Task: estimate the r²SCAN result for MgSi (Pnma).
Answer: distance to the convex hull 116 meV/atom, atomization energy per atom 3.23 eV atom⁻¹, electronic DOS g(EF) 0.27 per eV per atom, Sommerfeld constant without mass enhancement 1.26 mJ/(mol K²) and density 2.31 g cm⁻³

Q: What does r2SCAN+rVV10 give for UCs₂O₂Br₄ (P2₁/c)?
A: The vibrational contribution to the entropy at 50 K is 100.8 J/(mol K), the vibrational contribution to the entropy at 100 K is 202.5 J/(mol K), the vibrational contribution to the entropy at 200 K is 331.2 J/(mol K), the vibrational contribution to the entropy at 298 K is 411.3 J/(mol K), the vibrational contribution to the entropy at 600 K is 560.7 J/(mol K) and the vibrational contribution to the entropy at 1000 K is 673.2 J/(mol K).

Task: estimate the r²SCAN result for Zn₁₆RuLa₂ (R3m).
Answer: distance to the convex hull 15 meV/atom, atomization energy per atom 2.26 eV atom⁻¹, electronic DOS g(EF) 0.40 per eV per atom, Sommerfeld constant without mass enhancement 18.1 mJ/(mol K²) and density 7.67 g cm⁻³

Task: estimate the a learned potential, harmonic, at constant volume, without any electrons' part, on a structure that the potential relaxed and DFT didn't result for AuNaGe₂Cl₆ (Pa3̄).
Answer: harmonic heat capacity at 298 K by a learned potential 232 J/(mol K)

Task: estimate the r2SCAN, quasi-harmonic to first order, at constant pressure, with the electrons' part, if any result for Mg4P6N12S (I-43m).
Answer: r2SCAN isobaric heat capacity at 300 K 336 J/(mol K)

Task: estimate the PBEsol+DMFT result for PtCo₅MoTa (Amm2).
Answer: Sommerfeld coefficient γ 34.912 mJ/(mol K²)

Task: estimate the r²SCAN result for Y₂AsSe (Pmmn).
Answer: lowest zone-center optical phonon frequency (negative if imaginary) 79.40 cm-1, direction-averaged CLTE at 300 K 10.40 ppm/°C, average Grüneisen parameter at 300 K 1.544, molar heat capacity at constant pressure and 300 K 97.56 J/(mol K) and absolute entropy at 298.15 K 141.40 J/(mol K)

Q: What does r²SCAN give for Zn₅Au₄Sr₂ (Fmmm)?
A: The distance to the convex hull is 28 meV/atom, the atomization energy per atom is 2.73 eV atom⁻¹, the electronic DOS g(EF) is 0.43 per eV per atom, the Sommerfeld constant without mass enhancement is 11.1 mJ/(mol K²), the density is 9.42 g cm⁻³ and the SOC-corrected formation energy is -0.501 eV atom⁻¹.

Q: What does r²SCAN give for IrSr₂Ge (Amm2)?
A: The distance to the convex hull is 51 meV/atom, the atomization energy per atom is 4.19 eV atom⁻¹, the electronic DOS g(EF) is 0.48 per eV per atom, the Sommerfeld constant without mass enhancement is 4.48 mJ/(mol K²), the density is 6.50 g cm⁻³ and the SOC-corrected formation energy is -0.529 eV atom⁻¹.

Q: What does r²SCAN give for CeBiOSe2 (P4/nmm)?
A: The distance to the convex hull is 5 meV/atom, the atomization energy per atom is 4.72 eV atom⁻¹, the electronic DOS g(EF) is 0.71 per eV per atom, the Sommerfeld constant without mass enhancement is 8.30 mJ/(mol K²), the density is 7.12 g cm⁻³ and the SOC-corrected formation energy is -1.850 eV atom⁻¹.

Task: estimate the a learned potential, harmonic, on a structure that the potential relaxed and DFT didn't result for Na6Fe3(PO4)4 (I-43d) (element: Na).
Answer: first phononic band gap edge ratio from a machine-learned interatomic potential (upper/lower, 1 when there is no gap) 1.25, MLIP zero-point energy E_ZPE 79.3 meV/atom, vibrational entropy at 298 K by a learned potential 594 J/(mol K), Na-projected average phonon frequency ⟨ω⟩ (ML potential) 181 cm-1 and rms displacement of Na along one axis at 298 K from a machine-learned potential 0.158 Å

Q: What does r²SCAN give for Ni₃Sn₄ with 1 of 9 Ni atoms replaced by Fe?
A: The volume change vs. the unreacted elements is -11.8 %, the enthalpy of formation is -0.199 eV/atom and the energy above the convex hull of competing phases is 0.020 eV/atom.

Q: What does PBEsol+DMFT give for PdRuSi (F4̄3m)?
A: The Sommerfeld coefficient γ is 6.267 mJ/(mol K²).

Q: What does PBEsol+DMFT give for Ti₂TaHfO₈ (C2/m) (in the HfTaNb₂O₈ lattice)?
A: The Sommerfeld coefficient γ is 38.88 mJ/(mol K²).

Task: estimate the r²SCAN result for Mn₂TiB₂ (I4/mmm).
Answer: distance to the convex hull 213 meV/atom, atomization energy per atom 5.16 eV atom⁻¹, electronic DOS g(EF) 0.60 per eV per atom, Sommerfeld constant without mass enhancement 7.10 mJ/(mol K²) and density 5.91 g cm⁻³

Q: What does r²SCAN give for RuP (Pnma)?
A: The CV at 50 K is 8.6 J/(mol K), the CV at 100 K is 21.8 J/(mol K), the CV at 200 K is 37.6 J/(mol K), the CV at 298 K is 43.4 J/(mol K), the CV at 600 K is 48.2 J/(mol K) and the CV at 1000 K is 49.2 J/(mol K).

Task: estimate the r²SCAN result for Ag8ZnGa6 (R-3).
Answer: distance to the convex hull 70 meV/atom, atomization energy per atom 2.71 eV atom⁻¹, electronic DOS g(EF) 0.26 per eV per atom, Sommerfeld constant without mass enhancement 9.3 mJ/(mol K²) and density 8.36 g cm⁻³

Task: estimate the PBEsol+DMFT result for PdTeI₂ (P2₁/m).
Answer: Sommerfeld coefficient γ 0.632 mJ/(mol K²)

Q: What does r²SCAN give for TaMn4Ru (F-43m)?
A: The distance to the convex hull is 160 meV/atom, the atomization energy per atom is 4.53 eV atom⁻¹, the electronic DOS g(EF) is 0.63 per eV per atom, the Sommerfeld constant without mass enhancement is 8.82 mJ/(mol K²), the density is 10.39 g cm⁻³ and the SOC-corrected formation energy is 0.000 eV atom⁻¹.

Task: estimate the r²SCAN result for NiBaSi₂ (R3̄m).
Answer: distance to the convex hull 41 meV/atom, atomization energy per atom 4.54 eV atom⁻¹, electronic DOS g(EF) 0.42 per eV per atom, Sommerfeld constant without mass enhancement 3.92 mJ/(mol K²) and density 5.09 g cm⁻³

Q: What does r²SCAN give for Au₅Sn with 2 of 4 Sn atoms replaced by Bi?
A: The volume change vs. the unreacted elements is -4.47 %, the enthalpy of formation is 0.0257 eV/atom and the energy above the convex hull of competing phases is 0.058 eV/atom.

Q: What does r2SCAN+rVV10 give for amorphous Hf88La12 oxide (remark: a learned potential made the glass)?
A: The vibrational entropy at 300 K is 2.54 k_B per atom and the E_ZPE is 65.5 meV/atom.

Task: estimate the PBEsol+DMFT result for Zr2PdSi2 (Immm).
Answer: Sommerfeld coefficient γ 7.175 mJ/(mol K²)

Task: estimate the PBEsol+DMFT result for NiLaGe (I4₁md).
Answer: Sommerfeld coefficient γ 6.264 mJ/(mol K²)

Task: estimate the r2SCAN+rVV10 result for K2UZr2S6 (C2/m).
Answer: distance to the convex hull 28 meV/atom, atomization energy per atom 5.29 eV atom⁻¹, electronic DOS g(EF) 0.38 per eV per atom, Sommerfeld constant without mass enhancement 9.9 mJ/(mol K²), density 4.10 g cm⁻³ and SOC-corrected formation energy -1.804 eV atom⁻¹

Measurements on SnO (tetragonal, P4/nmm) find a heat capacity of 44.3 J/(mol K) (298 K).
Task: estimate the r2SCAN+rVV10 result for SnO (Pmn2₁).
Answer: CV at 50 K 12.8 J/(mol K), CV at 100 K 23.6 J/(mol K), CV at 200 K 36.4 J/(mol K), CV at 298 K 42.4 J/(mol K), CV at 600 K 47.8 J/(mol K) and CV at 1000 K 49.0 J/(mol K)

Task: estimate the PBEsol+DMFT result for Fe3CoAl4 (P4/mmm).
Answer: Sommerfeld coefficient γ 33.304 mJ/(mol K²)

Q: What does r²SCAN give for Au₄Cu₅Ni (P4/mmm)?
A: The distance to the convex hull is 32 meV/atom, the atomization energy per atom is 3.80 eV atom⁻¹, the electronic DOS g(EF) is 0.31 per eV per atom, the Sommerfeld constant without mass enhancement is 7.4 mJ/(mol K²), the density is 14.02 g cm⁻³ and the SOC-corrected formation energy is -0.026 eV atom⁻¹.

Q: What does r²SCAN give for MnGeO (Cm)?
A: The distance to the convex hull is 292 meV/atom, the atomization energy per atom is 4.30 eV atom⁻¹, the electronic DOS g(EF) is 0.25 per eV per atom, the Sommerfeld constant without mass enhancement is 1.80 mJ/(mol K²) and the density is 5.14 g cm⁻³.

Task: estimate the r²SCAN result for Ni₉TaSi₂ (P4/mmm).
Answer: distance to the convex hull 14 meV/atom, atomization energy per atom 5.32 eV atom⁻¹, electronic DOS g(EF) 0.30 per eV per atom, Sommerfeld constant without mass enhancement 8.6 mJ/(mol K²), density 9.67 g cm⁻³ and SOC-corrected formation energy -0.393 eV atom⁻¹

Q: What does r²SCAN give for AuPt₃Ba₆ (P2₁/m)?
A: The distance to the convex hull is 18 meV/atom, the atomization energy per atom is 4.02 eV atom⁻¹, the electronic DOS g(EF) is 0.61 per eV per atom, the Sommerfeld constant without mass enhancement is 14.4 mJ/(mol K²), the density is 7.09 g cm⁻³ and the SOC-corrected formation energy is -0.705 eV atom⁻¹.

Q: What does r²SCAN give for Sn₈Au₅Pd (I4̄)?
A: The distance to the convex hull is 142 meV/atom, the atomization energy per atom is 3.41 eV atom⁻¹, the electronic DOS g(EF) is 0.38 per eV per atom, the Sommerfeld constant without mass enhancement is 12.5 mJ/(mol K²), the density is 10.53 g cm⁻³ and the SOC-corrected formation energy is -0.027 eV atom⁻¹.